hexagonal AlNi2Y in No. 194
functional: MACE-MPA-0 (machine-learned potential)
conventional cell volume: 135.0 Å³
number of atoms in the cell: 8

HfPdGe in Pnma
functional: GGA-PBEsol
unit cell volume (12 atoms): 196.9 Å³

cubic InAuPdHf in No. 216
functional: r²SCAN
cell volume V (16 atoms): 292.6 Å³

tetragonal silver zinc tin sulfide in No. 121
functional: HSE
unit cell volume (16 atoms): 371.7 Å³

Co2Te5 in C2/c
functional: r²SCAN
unit-cell volume (Z = 4): 652.4 Å³

trigonal Cd6S4SeTe in No. 156
functional: PET-OMat-S (machine-learned potential)
unit cell volume (Z = 1): 339.8 Å³
volume per atom: 28.31 Å³

tetragonal FeLaGe3 in No. 107
functional: GGA-PBEsol
cell volume (10 atoms): 182.8 Å³

cubic Be16ReB6 in No. 227
functional: GGA-PBEsol
conventional cell volume (184 atoms): 1374 Å³

orthorhombic PdPt2Y in No. 65
functional: HSEsol
cell volume V (8 atoms): 133.1 Å³

γ-molybdenum monocarbide in No. 187
functional: GGA-PBE
cell volume (2 atoms): 20.83 Å³
volume per atom: 10.42 Å³

scheelite-type YVO4 in I41/a
functional: r²SCAN+D3(BJ)
conventional cell volume (24 atoms): 280.6 Å³

monoclinic niobium tetrachloride in No. 12
functional: DFT-LDA
unit cell volume: 448.9 Å³
number of formula units Z: 4